Simulation summary

HISS predicts that the barium strontium zinc oxide Ba₂SrZn₃O₆ (C2, no. 5) has a unit cell volume (Z = 2) of 385.0 Å³ and a volume per atom of 16.04 Å³.
optB86b-vdW gives the Mn-Pd-Pb compound MnPd₂Pb (Fm3̄m, no. 225) a unit cell volume (16 atoms) of 271.5 Å³.